Simulation summary

crystal & space group & theory & result \\
\hline
AgCuAl2 & P63mc & MACE-MPA-0 (machine-learned potential) & E$_{form}$ 0.0 eV per atom \\
Rh$_5$SiZr$_2$ & Pbam, orthorhombic & r²SCAN & calculated band gap 0.0 eV \\